Within r2SCAN meta-GGA, tetragonal Sc2TaNbGe2 (P-4m2, #115) is found to have a mean ε2 over 800–2500 nm (interband only, no Drude term) of 22.

tetragonal La2Ni4AgAs3 (P-4m2, #115) was studied in r2SCAN meta-GGA, where its mean ε2 over 800–2500 nm (interband only, no Drude term) equals 26.

Within r2SCAN meta-GGA, trigonal Hf4InAlC2 (P-3m1, #164) is found to have a mean ε2 over 800–2500 nm (interband only, no Drude term) of 20.

Within r2SCAN meta-GGA, orthorhombic RuPdZnSn (Pmmm, #47) is found to have a mean ε2 over 800–2500 nm (interband only, no Drude term) of 22.